We ran PBEsol on Mn2Co5Pt3 [P3m1] (remark: doubtful) and found that its unit-cell volume (Z = 1) is 119.7 Å³ and its volume per atom is 11.97 Å³.
We ran MACE-MPA-0 (machine-learned potential) on open-framework Si (Si24) and found that its unit-cell volume (24 atoms) is 521.2 Å³ and its volume per atom is 21.72 Å³.
When Pd2Au7 [P-31m] is calculated with r²SCAN, the unit-cell volume (9 atoms) is 152.6 Å³.
We ran PET-OMat-S (machine-learned potential) on ZrMoN2 [P-3m1] and found that its unit-cell volume (Z = 1) is 44.77 Å³.